r2SCANh gives GeWO5 [P-1, no. 2] a magnetic moment of 0.00 μB/atom.